Simulation summary

compound  space group  functional  remark  result
La2Th  P6_3mc  r2SCAN  -  unit-cell volume (Z = 2) 211.8 Å³
ordered Nb2Se0.75S0.25  I4mm  rVV10  -  unit cell volume 466.1 Å³; number of atoms in the cell 24
ClF5Rb3Rh  Cm  HSE06  -  volume of the conventional unit cell 504.3 Å³; number of atoms in the cell 20
InN2Sc  P-4m2  PBEsol  -  volume of the unit cell 59.04 Å³; number of formula units Z 1
LiPd5  Cmmm  r²SCAN+rVV10  -  cell volume V (12 atoms) 171.0 Å³; volume per atom 14.25 Å³
NaDyO2  R-3m  r2SCAN  -  unit cell volume (hexagonal axes) 165.0 Å³; number of formula units Z 3; volume per atom 13.75 Å³
ordered Ta0.5Nb0.5  Pm-3m  r2SCAN  -  volume of the unit cell 36.10 Å³; number of atoms in the cell 2
CGa4O4  Cmc2_1  LDA  -  volume of the conventional unit cell (Z = 4) 482.0 Å³
FrHgLiSe2  I-4m2  PBEsol  -  volume of the unit cell 282.0 Å³; number of formula units Z 2
Sc3SbSe3Te3  Pm  LDA  -  volume of the conventional unit cell (10 atoms) 264.6 Å³
GeHfPt2  Cmcm  r2SCAN  -  unit cell volume (16 atoms) 266.4 Å³
AlAuGa2La  Imm2  HISS  -  conventional cell volume 204.2 Å³; number of atoms in the cell 10; volume per atom 20.42 Å³
ScHfW4  F-43m  PET-OMAD-S (machine-learned potential)  -  volume of the unit cell 431.0 Å³; number of formula units Z 4
MoNb2S8W  P3m1  GFN1-xTB (tight binding)  doubtful: it relaxed to a cell whose proportions differ from the given one's by over 8%  unit-cell volume (12 atoms) 201.7 Å³
CoF5Li2  C2/m  r²SCAN+U  -  unit cell volume 173.8 Å³; number of atoms in the cell 16; volume per atom 10.86 Å³
BaGa2Se5Sr  Pca2_1  r2SCAN  -  unit cell volume (72 atoms) 2030 Å³
ordered Ga0.5Al0.5As  Imm2  PET-OMAD-S (machine-learned potential)  -  cell volume V (16 atoms) 296.7 Å³; volume per atom 18.55 Å³
CdKSnTe4Tl  I222  MACE-MPA-0 (machine-learned potential)  -  cell volume (16 atoms) 582.7 Å³
C5F2La2N4Si7  Cmc2_1  r2SCAN  -  unit cell volume 926.4 Å³; number of atoms in the cell 80
AlAsInSb  R3m  PBEsol  -  unit-cell volume (hexagonal axes) 344.1 Å³; number of atoms in the cell 12
YTiMoIr2  I-4m2  MS-B86bl  -  unit-cell volume (Z = 2) 191.4 Å³; volume per atom 19.14 Å³
SZn  P3m1  r2SCAN  -  unit cell volume 860.9 Å³; number of atoms in the cell 44
InLa3Mg2  P4/mmm  PBEsol  -  cell volume V (Z = 1) 178.5 Å³; volume per atom 29.75 Å³
CsI5Li3Rb  Cm  LDA  -  unit-cell volume 677.6 Å³; number of formula units Z 2; volume per atom 33.88 Å³